YCoGa4 [Pmma] by r²SCAN => absorption of a small sphere in water (400 to 700 nm) 9.9 μm²/μm³, absorption of a small sphere in water (700 to 1350 nm) 2.7 μm²/μm³